Calculated properties

At the r2SCAN+rVV10 level, triclinic C15H14CoN2O4 (space group #2) shows a mean electron effective mass of 3.20 electron masses.
At the r2SCAN+rVV10 level, Na4EuGe2Te6 (space group C2) shows a mean Bader charge (Na) of 0.85 e, a mean Bader charge (Eu) of 1.45 e, a mean Bader charge (Ge) of 0.39 e and a mean Bader charge (Te) of -0.94 e.
At the r2SCAN+U+rVV10 level, monoclinic FeZrBr6 (space group #15) shows a formation energy of -1.31 eV per atom.
At the r2SCAN level, monoclinic Ce4Mg7Ge6 (space group #12) shows an energy above hull of 0.0 meV/atom, a cohesive energy of 3.63 eV/atom and a density of 4.89 g/cm³.
At the r2SCAN+rVV10 level, tetragonal Mg2Hg2Te3I2 (space group #115) shows a density of 5.50 g/cm³, an energy above competing phases of 34 meV/atom and a cohesive energy of 2.40 eV/atom.
At the HSE06 level, rhombohedral LiOsF6(10-10) surface (space group #148) (film thickness 4.6 Å) shows a mean distance to the nearest neighbour of 1.879 Å, a distance between the film's outermost nuclei of 6.743 Å and a shortest distance between two atoms of 1.837 Å.
At the r2SCAN level, monoclinic Fe3Ni2Pt4 (space group #12) shows an elastic constant (C11) of 308 GPa, an elastic constant (C12) of 179 GPa, an elastic constant (C13) of 150 GPa, an elastic constant (C22) of 291 GPa, an elastic constant (C23) of 185 GPa and an elastic constant (C33) of 339 GPa.
At the r2SCAN+rVV10 level, monoclinic InBrF2 (space group #12) shows a mean electron effective mass of 0.45 electron masses.
According to LDA, trigonal B2NP (space group #156) ((10-10) biaxial strain, ε = +2%) has a volume of 8.8 Å³ per atom.
According to HSE06, InTiZnGa (space group Pmmm) (remark: without LO-TO splitting) has a highest zone-center phonon frequency of 252 cm⁻¹.
At the PBEsol level, trigonal NbGaF6 (space group #149) ((0001) biaxial strain, ε = +1.6%) shows a density of 3.034 g/cm³, a mean distance to the nearest neighbour of 1.993 Å, a shortest distance from F to its first shell of neighbours of 1.906 Å, a longest distance from F to its first shell of neighbours of 1.906 Å and a strain normal to the (0001) plane of -1.542 %.
At the r2SCAN level, orthorhombic HfNb2Mn (space group #71) shows a bulk modulus of 171 GPa.